First-principles data

double perovskite lanthanum zinc titanate, H interstitial (H<sub>i</sub>) by hybrid DFT (HSE06) -> (+/0) charge transition level above the VBM 3.80 eV, (+/0) charge transition level below the CBM 0.89 eV, (0/−) charge transition level above the VBM 3.88 eV, (0/−) charge transition level below the CBM 0.81 eV